Calculated properties

We ran r²SCAN+rVV10 with HSE06 band edges on a Co_Sn center in La3CuSnSe7 in P6_3 (in the growth regime where the defect forms most readily) and found that its formation energy at the VBM for charge state +1 is 1.04 eV, its formation energy at the VBM for charge state 0 is 1.25 eV, its formation energy at the VBM for charge state -1 is 1.74 eV, its formation energy at the VBM for charge state -2 is 2.66 eV and its formation energy at the VBM for charge state -3 is 5.02 eV.
When Cs6H5F in C2/m is calculated with r²SCAN+rVV10 shifted to the HSE06 gap, the absorption threshold for vertical transitions at α = 1 μm⁻¹ is 3.53 eV, the theoretical absorption edge offset above Eg is 0.02 eV, the absorption threshold for vertical transitions at α = 10 μm⁻¹ is 4.24 eV, the α_direct at λ = 589 nm is 0.00 per μm and the η_max of an ideal 0.5 μm thick solar cell (direct transitions only) is 1.1 %.
We ran r²SCAN with HSE06 band edges on a ZrB2/CdS (10-10) Schottky contact (remark: this method failed a lab check: a barrier's change between two contacts on one III–V crystal; this method failed a lab check: a barrier's change between two nitrides or other such compounds on Si or Ge) and found that its φBn is 0.592 eV and its φBp is 1.57 eV.
We ran SG4 on BaCu4P2 in R-3m (remark: doubtful: it includes the strain energy of another functional's geometry) and found that its formation energy from the elements is -0.43 eV atom⁻¹.